Simulation summary

1. Y2AuAg (Amm2, orthorhombic): PET-OMat-S (machine-learned potential) unit cell volume (Z = 2) 195.0 Å³, volume per atom 24.38 Å³
2. MoPd3 (Pmm2, orthorhombic): PET-OMAD-S (machine-learned potential) cell volume 58.23 Å³, number of formula units Z 1
3. Hf2GaN (R-3m, rhombohedral): DFT-r2SCAN conventional cell volume (hexagonal axes) 184.4 Å³, number of atoms in the cell 12, volume per atom 15.37 Å³
4. TaTiZnSi (Fmmm, orthorhombic): DFT-PBEsol volume of the unit cell (32 atoms) 474.5 Å³, volume per atom 14.83 Å³
5. Ag2HgSiS4 (Pmn2_1, orthorhombic): DFT-PBEsol unit cell volume (Z = 2) 347.5 Å³, volume per atom 21.72 Å³
6. Sc6GeTe5 (C2/m): r²SCAN+rVV10 volume of the unit cell (Z = 2) 589.7 Å³
7. BeBrCl (Ima2, orthorhombic): rev-vdW-DF2 cell volume V (Z = 4) 288.7 Å³
8. LuNi3Si2 (P6/mmm): MACE-MPA-0 (machine-learned potential) volume of the conventional unit cell 82.42 Å³, number of atoms in the cell 6
9. theta-aluminum oxide: DFT-PBEsol unit cell volume 188.4 Å³, number of formula units Z 4, volume per atom 9.420 Å³
10. Cd2Zn2SeTe3 (P3m1, trigonal): DFT-PBEsol unit-cell volume 236.1 Å³, number of formula units Z 1
11. TiIrZn2 (F-43m, cubic): DFT (LDA) cell volume (16 atoms) 218.4 Å³
12. PrRu4P12 (Im-3): optB86b-vdW unit cell volume (34 atoms) 528.7 Å³
13. C14 Laves phase EuMg2: DFT-r2SCAN conventional cell volume 350.2 Å³, number of atoms in the cell 12, volume per atom 29.18 Å³
14. NaNbSe2 (P6_3/mmc, hexagonal): DFT-PBEsol cell volume 159.7 Å³, number of formula units Z 2
15. Ga4PAs2Sb (Pm, monoclinic): LAK cell volume 198.2 Å³, number of atoms in the cell 8
16. InGaAl2N4 (P-6m2, hexagonal): PBE+D3(BJ)-ATM cell volume 93.44 Å³, number of atoms in the cell 8, volume per atom 11.68 Å³
17. CuSn2 (Fm-3m, cubic): DFT-PBEsol cell volume (Z = 4) 260.9 Å³
18. YAl2N3 (Cmc2_1, orthorhombic): PET-OMat-S (machine-learned potential) volume of the unit cell (Z = 4) 302.8 Å³
19. MgNiFeRuO6 (R3, rhombohedral): r²SCAN+U unit cell volume (hexagonal axes, 30 atoms) 306.0 Å³
20. CsSbSe2 (P2_1/c, monoclinic): PBE0 unit-cell volume 600.2 Å³, number of formula units Z 4
21. Ga2NAs (P-4m2, tetragonal): optPBE-vdW volume of the conventional unit cell 137.4 Å³, number of formula units Z 2
22. Cu5Si (pentacopper silicide) (P-62m, hexagonal): SevenNet-l3i5 (machine-learned potential) volume of the conventional unit cell (Z = 1) 71.33 Å³, volume per atom 11.89 Å³
23. ZrTa2N (P4/nmm, tetragonal): DFT-r2SCAN cell volume V 123.2 Å³, number of formula units Z 2, volume per atom 15.40 Å³
24. TiNi6Cd (P4/mmm, tetragonal): DFT-r2SCAN conventional cell volume 95.61 Å³, number of atoms in the cell 8, volume per atom 11.95 Å³